First-principles data

compound & symmetry & method & cell volume (hexagonal axes) [Å³] & number of formula units Z \\
\hline
CHf3O8 & R3m & DFT-PBEsol & 833.5 & 3 \\